{"compound": "ScZrP₂", "space_group": "No. 123", "method": "DFT (PBEsol)", "volume of the conventional unit cell (4 atoms) [Å³]": 71.70}